With PBE0, we obtain for LuSiH₄Cl₃ in R3̄ a unit cell volume (hexagonal axes) of 1362 Å³ and a number of atoms in the cell of 54.
Calculations on Zr₄GeSi in P4/mcc with r2SCAN yield a unit cell volume (12 atoms) of 236.6 Å³.
Calculations on barium strontium magnesium oxide (BaSrMgO₃) in Imm2 with PBEsol yield a unit cell volume of 195.6 Å³, a number of formula units Z of 2 and a volume per atom of 16.30 Å³.
Calculations on TeSe₅ in C2 with rVV10 yield a unit cell volume (12 atoms) of 338.4 Å³.
Calculations on zinc cadmium sulfide (ZnCd₅S₆) in P31m with PBE yield a unit cell volume of 300.2 Å³, a number of atoms in the cell of 12 and a volume per atom of 25.01 Å³.
With r2SCAN+rVV10, we obtain for rubidium copper protactinium sulfide (RbCuPaS₃) in Cmcm a unit cell volume of 598.8 Å³ and a number of atoms in the cell of 24.
Calculations on WMoSe3S in P3m1 with PBE+D3(BJ) yield a unit cell volume of 114.9 Å³ and a number of formula units Z of 1.
With PET-MAD-S 1.6 (machine-learned potential), we obtain for nickel bismuth antimonide (Ni₄Bi₃Sb) in P6̄m2 a unit cell volume of 150.2 Å³, a number of formula units Z of 1 and a volume per atom of 18.77 Å³.
With r2SCAN, we obtain for strontium gallium germanide (Sr₂Ga₂Ge) in C2/m a unit cell volume of 542.0 Å³ and a number of atoms in the cell of 20.
With r2SCAN, we obtain for nickel copper phosphide (NiCu₈P₃) in P6₃ a unit cell volume of 289.0 Å³ and a number of formula units Z of 2.
With PET-OMat-S (machine-learned potential), we obtain for yttrium scandium indium nitride (YScInN₃) in P3m1 a unit cell volume (Z = 1) of 78.44 Å³.
Calculations on ZnTe in F-43m with rMS-RPBEl yield a unit cell volume of 233.3 Å³, a number of atoms in the cell of 8 and a volume per atom of 29.16 Å³.
With r2SCAN+U+rVV10, we obtain for Cs3NiCl5 in C2/m a unit cell volume (Z = 4) of 1189 Å³.
Calculations on YMn2SiP in I4mm with PBEsol yield a unit cell volume (Z = 2) of 144.8 Å³.
With PET-OMat-S (machine-learned potential), we obtain for platinum nickel silicide (PtNiSi₄) in R3̄m a unit cell volume (hexagonal axes) of 269.0 Å³ and a number of atoms in the cell of 18.
Calculations on Sc6Zn5Al in Cmmm with LDA yield a unit cell volume of 416.6 Å³ and a number of atoms in the cell of 24.
Calculations on Ta4NbGa3 in I4/mmm with LAK yield a unit cell volume of 280.1 Å³ and a number of formula units Z of 2.
Calculations on MgZnAg₂ intermetallic in Fm3̄m with WC yield a unit cell volume of 260.9 Å³ and a number of formula units Z of 4.
With PBE, we obtain for magnesium sulfide (MgS) in R3m a unit cell volume (hexagonal axes) of 1108 Å³ and a number of atoms in the cell of 48.
Calculations on RbV₂HTe₂ in P4/mmm with r2SCAN yield a unit cell volume of 142.9 Å³ and a number of formula units Z of 1.
Calculations on scandium bismuth selenide (ScBiSe) in P4/nmm with r2SCAN yield a unit cell volume of 154.1 Å³ and a number of atoms in the cell of 6.
Calculations on hafnium zirconium oxide (HfZrO₄) in P2₁ with r2SCAN yield a unit cell volume (12 atoms) of 139.1 Å³.
Calculations on LuCrGe2 in Cmcm with PET-OMat-S (machine-learned potential) yield a unit cell volume of 309.3 Å³ and a number of atoms in the cell of 16.
With EAM (force field), we obtain for Ni3Fe2Pt in P1 a unit cell volume of 68.07 Å³ and a number of atoms in the cell of 6.
With r2SCAN, we obtain for niobium germanide (Nb₅Ge₃) in P6₃/mcm a unit cell volume (Z = 2) of 270.7 Å³.
With PBEsol, we obtain for calcium hafnium oxide (Ca₃Hf₂O₇) in I4/mmm a unit cell volume (Z = 2) of 330.4 Å³ and a volume per atom of 13.77 Å³.
Calculations on Li₂MgSn intermetallic in F4̄3m with r2SCAN yield a unit cell volume of 310.4 Å³, a number of formula units Z of 4 and a volume per atom of 19.40 Å³.
Calculations on dysprosium vanadium oxide (DyVO₃) in Pnma with r2SCAN+U yield a unit cell volume (Z = 4) of 223.4 Å³.
Calculations on calcium tin oxide (Ca₂SnO₄) in Fddd with MACE-MPA-0 (machine-learned potential) yield a unit cell volume (56 atoms) of 890.5 Å³ and a volume per atom of 15.90 Å³.
With PBEsol, we obtain for Hg₄Se₃Te in Cm a unit cell volume of 483.6 Å³ and a number of atoms in the cell of 16.
Calculations on RbAg₂SbS₄ in P3₂21 with rVV10 yield a unit cell volume (Z = 3) of 653.8 Å³ and a volume per atom of 27.24 Å³.
Calculations on Al₈C₅S₂ in P3̄m1 with HSE06 yield a unit cell volume of 212.2 Å³ and a number of atoms in the cell of 15.